ordered Sn0.25Ge0.75O2 (Immm); r2SCAN meta-GGA; elastic compliance S11 at 0 K: 2.47 1/TPa; elastic compliance S22 at 0 K: 2.56 1/TPa; elastic compliance S33 at 0 K: 2.45 1/TPa; elastic compliance S12 at 0 K: -1.01 1/TPa; elastic compliance S13 at 0 K: -0.77 1/TPa; elastic compliance S23 at 0 K: 0.32 1/TPa